Simulation summary

PdAl4Si (#123) by r²SCAN -> cell volume V (6 atoms) 104.3 Å³
GaHfN2 (P63mc) by r²SCAN -> cell volume V 96.16 Å³, number of atoms in the cell 8, volume per atom 12.02 Å³
Co2VO5 (#9) by r²SCAN+U -> cell volume V 326.7 Å³, number of formula units Z 4
Ni4ZnGa (C2/m) by r²SCAN -> cell volume V (Z = 2) 135.2 Å³
Ga4PBi2Sb (#121) by r²SCAN -> cell volume V 445.5 Å³, number of atoms in the cell 16, volume per atom 27.85 Å³
ScTi6Sn6 (#191) by GGA-PBE -> cell volume V (Z = 1) 269.9 Å³, volume per atom 20.76 Å³
ZnAlInSe4 (#82) by PET-OMAD-S (machine-learned potential) -> cell volume V 347.7 Å³, number of atoms in the cell 14
Au3Cu (#65) by HSE -> cell volume V 129.5 Å³, number of atoms in the cell 8
CaZn2P2 (#164) by GGA-PBE -> cell volume V 96.70 Å³, number of formula units Z 1
AgNiIn2 (#187) by r²SCAN -> cell volume V (4 atoms) 73.28 Å³, volume per atom 18.32 Å³
In2Ga2PSb3 (#156) by GGA-PBEsol -> cell volume V 234.7 Å³, number of atoms in the cell 8
GeBi2Sb2Te7 (#156) by rVV10 -> cell volume V 407.2 Å³, number of formula units Z 1
Cu24PtTi3Mo4Se32 (#8) by r²SCAN -> cell volume V (Z = 2) 2824 Å³
K4SnPbSe2Te2 (#6) by r²SCAN -> cell volume V 404.7 Å³, number of atoms in the cell 10, volume per atom 40.47 Å³
SrCu2S4 (#88) by r²SCAN -> cell volume V (28 atoms) 586.6 Å³
ordered CdS0.8Te0.2 (#119) by r²SCAN -> cell volume V (20 atoms) 543.2 Å³, volume per atom 27.16 Å³